r2SCAN meta-GGA gives GaBAs₂ in R3m ([0001] axis strained uniaxially by +1.5%) a total energy per atom referenced to zero strain of 2.731 meV atom⁻¹ and a uniaxial tensile stress (negative in compression) of 3.221 GPa.

PET-OMat-S (machine-learned potential) predicts that 6H-SiC in P6₃mc ([0001] axis strained uniaxially by +1.5%) has a total energy per atom referenced to zero strain of 3.726 meV atom⁻¹ and a uniaxial tensile stress (negative in compression) of 7.527 GPa.

DFT (PBE) predicts that cotunnite HfO2 in Pnma (+2% biaxial strain in the (010) plane) has a total energy per atom referenced to zero strain of 11.10 meV atom⁻¹ and an average in-plane stress (tensile positive) of 8.938 GPa.

SCAN predicts that CdZnS₂ in P4̄m2 (under biaxial strain of +1.2% in the (001) plane) has a total energy per atom referenced to zero strain of 1.209 meV atom⁻¹ and an average in-plane stress (tensile positive) of 0.814 GPa.

MACE-MPA-0 (machine-learned potential) gives AgAlS₂ in P3m1 ([0001] axis strained uniaxially by +0.75%) a total energy per atom referenced to zero strain of 0.428 meV atom⁻¹ and a uniaxial tensile stress (negative in compression) of 0.971 GPa.

DFT (PBE) predicts that HfZrTi₂O₈ in I4̄ (under biaxial strain of -1.2% in the (001) plane) has a total energy per atom referenced to zero strain of 4.763 meV atom⁻¹ and an average in-plane stress (tensile positive) of -5.612 GPa.

LAK predicts that InP ([111] axis strained uniaxially by -2%) has a total energy per atom referenced to zero strain of 4.355 meV atom⁻¹ and a uniaxial tensile stress (negative in compression) of -2.452 GPa.

Buckingham (force field) predicts that TiO2 in P3221 (+0.8% biaxial strain in the (0001) plane) has a total energy per atom referenced to zero strain of 0.321 meV atom⁻¹ and an average in-plane stress (tensile positive) of 0.291 GPa.

DFT-LDA gives rock-salt PbSe in Fm-3m (-1.6% biaxial strain in the (001) plane) a total energy per atom referenced to zero strain of 7.069 meV atom⁻¹ and an average in-plane stress (tensile positive) of -2.790 GPa.

vdW-DF-cx gives SnSi₃ in P3m1 (-2.4% (0001) biaxial strain, out-of-plane dimension fixed) a total energy per atom referenced to zero strain of 16.15 meV atom⁻¹ and an average in-plane stress (tensile positive) of -4.676 GPa.

DFT (PBEsol) predicts that Hg₄Zn₄S₃Te₅ in P3m1 ([11̄00] axis strained uniaxially by +1.2%) has a total energy per atom referenced to zero strain of 0.427 meV atom⁻¹ and a uniaxial tensile stress (negative in compression) of 0.475 GPa.

DFT (PBEsol) predicts that GeSi₂O₆ in C222 (under biaxial strain of -0.8% in the (010) plane) has a total energy per atom referenced to zero strain of 1.082 meV atom⁻¹ and an average in-plane stress (tensile positive) of -1.343 GPa.

MACE-MPA-0 (machine-learned potential) gives LiPN2 in I-42d (+2% uniaxial strain along [100], other dimensions held) a total energy per atom referenced to zero strain of 2.951 meV atom⁻¹ and a uniaxial tensile stress (negative in compression) of 4.952 GPa.

DFT-LDA predicts that GaBAsSb in R3m (under biaxial strain of +2.4% in the (0001) plane) has a total energy per atom referenced to zero strain of 13.99 meV atom⁻¹ and an average in-plane stress (tensile positive) of 4.510 GPa.

SevenNet-0 (machine-learned potential) predicts that stannite Cu₂MnSnSe₄ in I4̄2m (sheared by +1.8% between the [001] and [100] axes) has a total energy per atom referenced to zero strain of 0.437 meV atom⁻¹ and a shear stress of 0.319 GPa.

PET-MAD-S 1.6 (machine-learned potential) gives CsCl-type ZrRu (under biaxial strain of +1.5% in the (001) plane) a total energy per atom referenced to zero strain of 8.436 meV atom⁻¹ and an average in-plane stress (tensile positive) of 5.116 GPa.

r2SCAN meta-GGA predicts that an ultrathin sheet of MoTe₂ (uniaxially strained in-plane by +3%, normal to a shortest lattice vector) has a total energy per atom referenced to zero strain of 7.968 meV atom⁻¹ and an in-plane uniaxial stress (+ tensile, − compressive) of 2.266 N/m.

DFT-LDA predicts that cubic SrF₂ in Fm3̄m (under biaxial strain of -1.6% in the (001) plane) has a total energy per atom referenced to zero strain of 3.689 meV atom⁻¹ and an average in-plane stress (tensile positive) of -2.390 GPa.

GFN1-xTB (tight binding) predicts that 2H-MoSSe in P63mc (+2% biaxial strain in the (0001) plane) (remark: doubtful: it relaxed to a cell whose proportions differ from the given one's by over 8%) has a total energy per atom referenced to zero strain of 7.760 meV atom⁻¹ and an average in-plane stress (tensile positive) of 3.180 GPa.

PET-OMAD-S (machine-learned potential) predicts that W₃Mo₄ in R3m ([0001] axis strained uniaxially by +1.5%) has a total energy per atom referenced to zero strain of 2.710 meV atom⁻¹ and a uniaxial tensile stress (negative in compression) of 3.607 GPa.

BKS (force field) gives orthorhombic tridymite (SiO₂) in C222₁ ([100] axis strained uniaxially by +1.6%) a total energy per atom referenced to zero strain of 0.640 meV atom⁻¹ and a uniaxial tensile stress (negative in compression) of 0.872 GPa.

DFT-LDA predicts that alpha-BeSO₄ (under biaxial strain of +2.4% in the (001) plane) has a total energy per atom referenced to zero strain of 0.953 meV atom⁻¹ and an average in-plane stress (tensile positive) of 1.016 GPa.

DFT (PBEsol) predicts that vacancy-ordered double perovskite Cs₂TeI₆ (+2.4% (001) biaxial strain, out-of-plane dimension fixed) has a total energy per atom referenced to zero strain of 3.342 meV atom⁻¹ and an average in-plane stress (tensile positive) of 0.510 GPa.

Stillinger-Weber (force field) predicts that Zn2SeTe in P-4m2 (-1.2% biaxial strain in the (001) plane) has a total energy per atom referenced to zero strain of 2.689 meV atom⁻¹ and an average in-plane stress (tensile positive) of -1.425 GPa.